| crystal | symmetry | functional | shear elastic modulus [GPa] | Young modulus [GPa] | Poisson's ratio | crystal density [g cm⁻³] | bulk modulus (K) [GPa] | elastic anisotropy index Aᵁ |
|---|---|---|---|---|---|---|---|---|
| C6H4CdN4S2 | P21/m | r2SCAN+rVV10 | 6.0 | 15.4 | 0.29 | 2.23 | 11.7 | 5.0 |